Calculations on Ba<sub>2</sub>AuSb [Fm-3m, #225] with PBEsol+D3 yield a cell volume V of 527.7 Å³ and a number of formula units Z of 4. Calculations on antifluorite sodium selenide with DFT-LDA yield a cell volume V of 296.4 Å³ and a number of formula units Z of 4. With r2SCAN meta-GGA, we obtain for Na<sub>2</sub>CoO<sub>3</sub> [Ama2, #40] a cell volume V of 348.5 Å³ and a number of formula units Z of 4. With PBE+U, we obtain for Rb<sub>2</sub>Mn<sub>4</sub>O<sub>9</sub> [P4<sub>2</sub>/m, #84] a cell volume V of 495.0 Å³, a number of atoms in the cell of 30 and a volume per atom of 16.50 Å³. Calculations on KTlZn2Cl8 [C2/m] with r2SCAN+rVV10 yield a cell volume V (Z = 2) of 641.0 Å³. Calculations on Na<sub>2</sub>ZnSiTe<sub>4</sub> [I-4, #82] with PET-OMat-S (machine-learned potential) yield a cell volume V of 545.0 Å³, a number of atoms in the cell of 16 and a volume per atom of 34.06 Å³. Calculations on ruthenium oxide (RuO<sub>2</sub>) [P4<sub>2</sub>/mnm, #136] with revPBE+D3 yield a cell volume V (Z = 2) of 63.06 Å³. Calculations on C<sub>6</sub>H<sub>5</sub>BrN<sub>2</sub> [P-1, #2] with HSE06+D3 yield a cell volume V (28 atoms) of 350.2 Å³.